compound, space group, system, theory, result
hexagonal InGaO3, P63/mmc, -, PBEsol, lowest optical phonon frequency at Γ (imaginary shown as negative) 82.20 1/cm; orientation-averaged phonon thermal conductivity at 300 K 21.25 W/m-K; κ_L perpendicular to c at 300 K 21.85 W/m-K; lattice contribution to the c-axis thermal conductivity at 300 K 20.06 W/m-K; average lattice thermal conductivity of the isotopically pure crystal at 300 K 21.34 W/m-K
Cu₅Ca, "P6/mmm, #191", in the SrCu₅ lattice, PET-OMAD-S (machine-learned potential), lowest optical phonon frequency at Γ (imaginary shown as negative) 91.53 1/cm